DFT results

| formula | symmetry | case | functional | remark | result |
|---|---|---|---|---|---|
| BaGa$_4$O$_7$ | Pmn2$_1$ | nitrogen-for-oxygen substitution, 4b site (0.23, 0.85, 0.36) | r2SCAN with HSE06 band edges | - | zero-phonon line energy E$_{ZPL}$ for capture of an electron by the defect with charge 0 2.53 eV; Franck–Condon shift for electron capture at charge 0 1.34 eV; average phonon energy ⟨ħω⟩ for electron trapping at a defect of charge 0 49 meV; Huang–Rhys factor S (lower bound, electron capture, q = 0) 27.2; classical ΔE$_b$ for nonradiative electron capture at charge 0 0.26 eV; free-to-bound emission peak (radiative electron capture, initial q = 0) 1.19 eV |
| Li$_2$In$_2$SiSe$_6$ | Cc | silicon vacancy | r2SCAN+rVV10 with HSE06 band edges | further charges may be stable | zero-phonon energy for hole capture at a centre of charge +1 1.26 eV; d$_{FC}$ (hole capture, initial charge state +1) 1.53 eV; avg. phonon energy (h⁺ capture at q = +1) 9 meV; lower bound to the Huang-Rhys S factor for hole capture at a centre in charge state +1 177.3; classical activation energy for non-radiative capture of a hole by the defect with charge +1 0.01 eV |